Calculated properties

## monoclinic MnVB<sub>6</sub> [Cm, monoclinic]
PBEsol+DMFT results
electronic heat capacity coefficient γ: 15.312 mJ/(mol K²)

## hexagonal NbPd<sub>3</sub> [P6<sub>3</sub>/mmc, hexagonal]
PBEsol+DMFT results
electronic heat capacity coefficient γ: 6.480 mJ/(mol K²)

## hexagonal Ti<sub>2</sub>Sn [P6<sub>3</sub>/mmc, hexagonal], -2.4% biaxial strain in the (10-10) plane
PBEsol+DMFT results
electronic heat capacity coefficient γ: 1.722 mJ/(mol K²)

## trigonal NbGaN<sub>2</sub> [P3m1, trigonal]
PBEsol+DMFT results
electronic heat capacity coefficient γ: 4.440 mJ/(mol K²)

## HfCo<sub>6</sub>Zn<sub>5</sub>, (010) thin film, about 12 Å thick ({110} on the underlying cubic axes), with Hg for the outermost Zn
PBEsol+DMFT results
electronic heat capacity coefficient γ: 93.04 mJ/(mol K²)

## trigonal ZrCo<sub>2</sub>Sb<sub>2</sub> [P-3m1, trigonal], at 6 GPa
PBEsol+DMFT results
electronic heat capacity coefficient γ: 11.185 mJ/(mol K²)

## Co2Cu5Al [R-3m]
PBEsol+DMFT results
electronic heat capacity coefficient γ: 71.136 mJ/(mol K²)

## 1T-VSe<sub>2</sub>, -0.8% biaxial strain in the (0001) plane
PBEsol+DMFT results
electronic heat capacity coefficient γ: 10.941 mJ/(mol K²)

## cubic ReNiSn [P-43m, cubic], at 5 GPa
PBEsol+DMFT results
electronic heat capacity coefficient γ: 9.123 mJ/(mol K²)

## NbZn [P21/m], on the lattice of MoZn
PBEsol+DMFT results
electronic heat capacity coefficient γ: 2.954 mJ/(mol K²)

## cubic TaNi<sub>4</sub>Ga [F-43m, cubic]
PBEsol+DMFT results
electronic heat capacity coefficient γ: 17.892 mJ/(mol K²)

## tetragonal HfV<sub>2</sub>N [P4/nmm, tetragonal]
PBEsol+DMFT results
electronic heat capacity coefficient γ: 12.468 mJ/(mol K²)

## orthorhombic ScNi<sub>2</sub>Pt<sub>2</sub>Au [Imm2, orthorhombic]
PBEsol+DMFT results
electronic heat capacity coefficient γ: 17.964 mJ/(mol K²)

## orthorhombic TiCo<sub>2</sub>NiSi<sub>2</sub> [Pmn2<sub>1</sub>, orthorhombic]
PBEsol+DMFT results
electronic heat capacity coefficient γ: 16.194 mJ/(mol K²)

## tetragonal SrNiZnAl<sub>2</sub> [I4mm, tetragonal]
PBEsol+DMFT results
electronic heat capacity coefficient γ: 7.735 mJ/(mol K²)

## CoNi3 [I4/mmm]
PBEsol+DMFT results
electronic heat capacity coefficient γ: 97.16 mJ/(mol K²)

## rhombohedral perovskite LaCuO<sub>3</sub>, -0.5% biaxial strain in the (0001) plane
PBEsol+DMFT results
electronic heat capacity coefficient γ: 3.655 mJ/(mol K²)

## trigonal TaVCSe<sub>2</sub> [P3m1, trigonal]
PBEsol+DMFT results
electronic heat capacity coefficient γ: 2.735 mJ/(mol K²)

## Hf6Nb2VIn3 [Cmmm]
PBEsol+DMFT results
electronic heat capacity coefficient γ: 42.82 mJ/(mol K²)

## Mg2Cu3S4Te [R3m], -1.5% uniaxial strain along [0001]
PBEsol+DMFT results
electronic heat capacity coefficient γ: 14.17 mJ/(mol K²)

## orthorhombic CoSi [Pnma, orthorhombic]
PBEsol+DMFT results
electronic heat capacity coefficient γ: 5.162 mJ/(mol K²)
experiment: CoSi (P213): Sommerfeld coefficient 1.3 mJ/(mol K²)

## trigonal HfTiInN [P-3m1, trigonal]
PBEsol+DMFT results
electronic heat capacity coefficient γ: 4.764 mJ/(mol K²)

## trigonal CaCo<sub>2</sub>O<sub>6</sub> [P-31m, trigonal]
PBEsol+DMFT results
electronic heat capacity coefficient γ: 89.352 mJ/(mol K²)

## VPt3 [Pm-3m], at 1.5 GPa
PBEsol+DMFT results
electronic heat capacity coefficient γ: 39.384 mJ/(mol K²)